- Sc11Mg9Ni4 intermetallic (space group #65): r²SCAN+rVV10 modulus of rigidity (G) 26 GPa, modulus of elasticity 68 GPa
- Ru4Ga3Al intermetallic (space group #47): DFT (r2SCAN) modulus of rigidity (G) 108 GPa, modulus of elasticity 280 GPa, Poisson ratio 0.29, D_calc 9.91 g/cm^3, K 226 GPa, universal anisotropic index 0.25